DFT results

Formula, Space group, Theory, Result
AgNbO₃, C2/m, r2SCAN, unit-cell volume 569.2 Å³; number of formula units Z 8
Mn₃Ni₉Ga₄, P4/mmm, r2SCAN, unit-cell volume 188.2 Å³; number of formula units Z 1
Ru₂O₃(SO₃), P-1, r²SCAN+rVV10, volume of the conventional unit cell (18 atoms) 217.4 Å³; volume per atom 12.08 Å³
PbZnSSe, P3m1, PBEsol, unit cell volume (8 atoms) 218.8 Å³